Calculated properties

Calculations on rhombohedral SnSTe in R-3m with HSE06+D3(BJ) yield a unit cell volume (hexagonal axes) of 456.5 Å³ and a number of formula units Z of 6. With rigid-ion Morse (force field), we obtain for rhombohedral CoNiO2 in R-3m a unit cell volume (hexagonal axes) of 112.4 Å³, a number of atoms in the cell of 12 and a volume per atom of 9.363 Å³. With PET-OMat-S+D3(BJ) (machine-learned potential), we obtain for monoclinic KMgAuSe2 in P2/c a unit cell volume of 264.1 Å³ and a number of formula units Z of 2. With DFT (LDA), we obtain for monoclinic Te in C2 a unit cell volume (6 atoms) of 186.2 Å³. Calculations on tetragonal USiS in P4/nmm with PET-OMat-S (machine-learned potential) yield a unit cell volume (Z = 2) of 112.5 Å³ and a volume per atom of 18.75 Å³. Calculations on tetragonal Ba2HfZrN4 in I-4 with PET-OMAD-S (machine-learned potential) yield a unit cell volume (16 atoms) of 303.1 Å³ and a volume per atom of 18.94 Å³. With DFT-PBEsol, we obtain for orthorhombic ZnGa2SnN4 in Pmm2 a unit cell volume of 99.44 Å³ and a number of atoms in the cell of 8. With HSE06+D3(BJ), we obtain for monoclinic ZrTiSe4 in P2/m a unit cell volume of 132.1 Å³ and a number of formula units Z of 1. With MACE-MPA-0 (machine-learned potential), we obtain for orthorhombic LuTiNO2 in Imma a unit cell volume of 225.5 Å³ and a number of atoms in the cell of 20. With PET-OMat-S (machine-learned potential), we obtain for orthorhombic Ga4As3Sb in Amm2 a unit cell volume of 405.9 Å³ and a number of formula units Z of 2. With r2SCAN+rVV10, we obtain for triclinic C20H20Cl2N2O4 in P-1 a unit cell volume of 459.8 Å³ and a number of atoms in the cell of 48. With EAM (force field), we obtain for tetragonal Cu3Au5 in I4/mmm a unit cell volume of 234.1 Å³, a number of atoms in the cell of 16 and a volume per atom of 14.63 Å³. With r2SCAN+rVV10, we obtain for Sc2PbTe in P-6m2 a unit cell volume of 105.4 Å³ and a number of formula units Z of 1. With DFT (LDA), we obtain for tetragonal Hg4S2SeTe in I-42m a unit cell volume of 430.1 Å³ and a number of formula units Z of 2. With PBE+D3(BJ), we obtain for 3R-TaS2 in R3m a unit cell volume (hexagonal axes, 9 atoms) of 168.3 Å³. With DFT (r2SCAN), we obtain for tetragonal La2MnO4 in I4/mmm a unit cell volume of 202.5 Å³ and a number of atoms in the cell of 14. With r2SCANh, we obtain for cubic V2SiO4 in Fd-3m a unit cell volume (Z = 8) of 552.7 Å³. Calculations on CdAl6B10 in P-6m2 with DFT (r2SCAN) yield a unit cell volume (17 atoms) of 166.1 Å³. Calculations on rhombohedral SrPt12B6 in R-3m with DFT (r2SCAN) yield a unit cell volume (hexagonal axes) of 844.2 Å³ and a number of atoms in the cell of 57. With DFT-PBE, we obtain for rocksalt SnTe in Fm-3m a unit cell volume of 261.4 Å³, a number of formula units Z of 4 and a volume per atom of 32.68 Å³. With MACE-MPA-0 (machine-learned potential), we obtain for monoclinic AlGaO3 in C2/m a unit cell volume of 203.1 Å³ and a number of formula units Z of 4. With MACE-MPA-0 (machine-learned potential), we obtain for monoclinic Sc2O3 in C2/m a unit cell volume (Z = 4) of 247.3 Å³. With SevenNet-l3i5 (machine-learned potential), we obtain for BaPbIn4O8 in Pm a unit cell volume of 280.0 Å³ and a number of atoms in the cell of 14. Calculations on hexagonal ScCo3B2 in P6/mmm with DFT-PBEsol yield a unit cell volume of 59.53 Å³ and a number of atoms in the cell of 6.